Computed values

Within DFT (r2SCAN), Sc$_4$Pd$_3$Zn$_2$ in C2/m is found to have a free-carrier plasma frequency of 3.53 eV, a √⟨v_F²⟩ of 3.95 ×10⁵ m/s, a bulk resistivity × electron mean free path of 16.9 ×10⁻¹⁶ Ω m², a minimum plasma energy ħω_p of 3.25 eV, a largest principal value of ω$_p$ of 3.93 eV and a ρλ product along the best axis of 14.7 ×10⁻¹⁶ Ω m².
Within r2SCAN+rVV10, Cu (001) bonded to In$_2$O$_3$ (110) (bixbyite type) is found to have an equilibrium interface separation d$_{eq}$ of 1.82 Å.
Within r2SCAN+rVV10, P6/mmm YSi2(11-20) on I41/amd YPO4(100) is found to have a shortest interfacial contact distance of 2.38 Å and an interface dipole barrier of -0.0268 eV.
Ir$_2$Si in Fm-3m was studied in MACE-MPA-0 (machine-learned potential), where its polycrystalline longitudinal sound velocity equals 4.816 km/s, its polycrystalline shear wave velocity equals 2.487 km/s and its Debye temperature (elastic) equals 335.6 K.